DFT results

Compound, Symmetry, Method, Result
PdNiGeSi, "Pmn2_1, no. 31", DFT (PBEsol), unit cell volume (Z = 2) 111.1 Å³
BN, "P-6m2, no. 187", DFT-LDA, volume of the conventional unit cell (4 atoms) 34.48 Å³; volume per atom 8.621 Å³
In3GaSb4, "P-4m2, no. 115", HSEsol, cell volume 259.3 Å³; number of formula units Z 1
CuPdSn8, C222, r2SCAN meta-GGA, unit cell volume 480.8 Å³; number of atoms in the cell 20
CsRbZrCl6, F-43m, DFT (PBE), cell volume 1192 Å³; number of formula units Z 4
A15 Mo3Ga, -, PET-MAD-S 1.6 (machine-learned potential), conventional cell volume (Z = 2) 121.0 Å³; volume per atom 15.12 Å³
Ag8In3Au, "R3m, no. 160", PET-MAD-S 1.6 (machine-learned potential), "unit cell volume (hexagonal axes, 36 atoms) 708.1 Å³; volume per atom 19.67 Å³"
Al2Te2ClI, "P1, no. 1", vdW-DF3-opt1, unit cell volume (6 atoms) 200.9 Å³; volume per atom 33.48 Å³
Hf2ZnSi, "P2_1/m, no. 11", r2SCAN meta-GGA, cell volume 141.0 Å³; number of formula units Z 2
Hg2Zn3S2Te3, "Imm2, no. 44", SevenNet-0 (machine-learned potential), volume of the unit cell 564.7 Å³; number of atoms in the cell 20
Rb3LiHg2F9, "P-3m1, no. 164", r2SCAN meta-GGA, unit cell volume (15 atoms) 242.2 Å³
UTa3C2N2, "P-6m2, no. 187", r2SCAN meta-GGA, unit-cell volume 187.7 Å³; number of formula units Z 2
VBO4, "P3_121, no. 152", r2SCAN meta-GGA, unit-cell volume 212.9 Å³; number of atoms in the cell 18
Li2TcF7, "C2/c, no. 15", r2SCAN meta-GGA, conventional cell volume (Z = 4) 484.0 Å³
KSrTiOsO6, "F-43m, no. 216", r2SCAN+U, conventional cell volume (Z = 4) 478.0 Å³
CdZn4S3Se2, "R3m, no. 160", r2SCAN meta-GGA, "cell volume V (hexagonal axes, 30 atoms) 658.0 Å³; volume per atom 21.93 Å³"